Computed values

## Ag₄Pd₄Ge (silver palladium germanide) (space group No. 139), lattice parameters set to Cu₄Ag₄Ge values
DFT-PBEsol results
lowest optical phonon at the zone centre (negative if imaginary): 106.3 cm⁻¹

## Ga₅AlP₄Bi₂ (space group No. 25)
DFT-r2SCAN results
lowest optical phonon at the zone centre (negative if imaginary): 36.47 cm⁻¹
mean lattice thermal conductivity at 300 K: 11.37 W/(m K)
mean lattice thermal conductivity at 300 K with a single isotope of each element: 11.47 W/(m K)